- Al4Ga3LiCa2 [P-4m2]: PET-OMat-S (machine-learned potential) bulk modulus 50 GPa
- InSc4N5 [Immm]: SevenNet-0 (machine-learned potential) bulk modulus 189 GPa
- vanadium ditelluride [R3m]: r2SCAN+rVV10 bulk modulus 33 GPa
- MoVSe2Te2 [P-6m2]: r2SCAN+rVV10 bulk modulus 41 GPa
- cubic cadmium(II) fluoride: rVV10 bulk modulus 104 GPa; vs measured: bulk modulus 100.56 GPa (fluorite, 295 K, isothermal, ultrasonic pulse)
- RhCa3Si3 [Cmcm]: r²SCAN bulk modulus 74 GPa
- BiAgYb [P63mc]: r2SCAN+rVV10 bulk modulus 57 GPa
- Ta3W [Cmmm]: r²SCAN bulk modulus 225 GPa
- BiKTe2 [R-3m]: r2SCAN+rVV10 bulk modulus 30 GPa
- Nb6MnGa2 [P-62m]: r²SCAN bulk modulus 166 GPa
- Al3Na4Ge3O12I sodalite: r²SCAN bulk modulus 58 GPa
- NbTi2Te6 [C2/m]: r2SCAN+rVV10 bulk modulus 30 GPa
- HfSnS2Se2 [Imm2]: PBEsol bulk modulus 36 GPa
- AuPd2Sc [Pmmn]: r²SCAN bulk modulus 152 GPa
- AuYGe [Cmc21]: r²SCAN bulk modulus 100 GPa
- CdHg3Sn4S4 [Cm]: PBEsol bulk modulus 29 GPa
- Zr3HfCN3 [Pm-3m]: r²SCAN bulk modulus 261 GPa
- GaRh3Mg2 [Cmmm]: r²SCAN bulk modulus 152 GPa
- GaIn2AgCs2Te6 [C2/c]: r²SCAN bulk modulus 21 GPa
- TiSb2O5 [C2/c]: r2SCAN+rVV10 bulk modulus 44 GPa
- Mn3B [I-4]: r²SCAN bulk modulus 133 GPa
- MgY2Si2 [P4/mbm]: r²SCAN bulk modulus 81 GPa
- BeMgTe2 [Pna21]: r²SCAN bulk modulus 47 GPa
- Bi3CuTi2 [P-4m2]: r²SCAN bulk modulus 85 GPa
- TiZrB [Cm]: HSE06 bulk modulus 145 GPa
- Bi2ScS4Br [C2/m]: PET-MAD-S 1.6 (machine-learned potential) bulk modulus 31 GPa
- Au2Pd7 [P-31m]: EAM (force field) bulk modulus 183 GPa
- C17H14N2O [P-1]: r2SCAN+rVV10 bulk modulus 12 GPa
- CoMo6Ti [R-3m]: r²SCAN bulk modulus 240 GPa
- La5Ge2C2 [Pbam]: r²SCAN bulk modulus 58 GPa
- C16H15NO [P1]: r2SCAN+rVV10 bulk modulus 11 GPa
- Ag2TlRbTe2 [P-3m1]: PET-MAD-S 1.6 (machine-learned potential) bulk modulus 27 GPa